Calculated properties

| Compound | Space group | Theory | Exfoliation energy [meV/Å²] | Exfoliation energy [meV/atom] | Layer step in vacuum level [eV] | Layer thickness between outermost nuclei [Å] |
|---|---|---|---|---|---|---|
| As2S3 | P-1 | r2SCAN+rVV10 | 17.2 | 87 | 0.03 | 2.49 |